First-principles data

With DFT (PBEsol), we obtain for a (101)-cut slab of Nb₅Ga₃ (approximately 11 Å thick, with W on the outermost Nb sites) a workfunction of 4.44 eV.
With DFT (r2SCAN), we obtain for a (101̄0) slab of MgAg₅ (P6̄2m) a workfunction of 4.10 eV.
With DFT (r2SCAN), we obtain for the (112) surface of Sr2FeIrO6 (P-1) a workfunction of 5.04 eV.
With DFT (r2SCAN), we obtain for a (100) slab of C15 EuPt₂ (terminated by half a plane of Pt, with Eu beneath) a workfunction of 3.46 eV.
Calculations on a (011̄2) slab of Mg₂Ni₂Sn (P3̄m1) (spin-restricted) with r2SCAN+rVV10 yield a workfunction of 4.00 eV.
Calculations on a (110) slab of Lu₂Hf₂Ti₂Ga₃N₃ (Cmc2₁) with DFT (r2SCAN) yield a workfunction of 3.30 eV.
Calculations on a (010) film of MoCr (about 11 Å thick ({110} on the underlying cubic axes), with Ta for the outermost Cr) with DFT-LDA yield a workfunction of 5.22 eV.
Calculations on a (101̄4) slab of boron carbide (B₁₃C₂) (B-terminated, with 3 B beneath) with DFT (r2SCAN) yield a workfunction of 4.82 eV.
With DFT (r2SCAN), we obtain for the (10-1) surface of Ta2W3Si10 (C2/m) a workfunction of 4.36 eV.
Calculations on a (103) slab of CaAg₂Ge₂ (I4/mmm) with DFT (PBEsol) yield a workfunction of 4.13 eV.
With DFT (r2SCAN), we obtain for the (0001) surface of CeNi2Zn (P63/mmc) a workfunction of 2.71 eV.
With DFT (r2SCAN), we obtain for a (001) slab of TaSiAs (P4/nmm) a workfunction of 5.21 eV.
Calculations on an ultrathin sheet of TiSnTeS₃ (same cell size and shape as ZrSnTeS₃) with DFT (r2SCAN) (remark: doubtful) yield a workfunction of 5.94 eV.
With rVV10, we obtain for an ultrathin sheet of GeSSe (Pmm2) (2-layer stack) (remark: doubtful) a workfunction of 4.56 eV.
Calculations on a (110) slab of La₅Au₂ (C2/c) (La-terminated, with Au beneath) with DFT (r2SCAN) yield a workfunction of 2.66 eV.
Calculations on a (100) slab of B11 TiAu (9.9 Å slab) with r2SCAN+SOC yield a workfunction of 3.75 eV.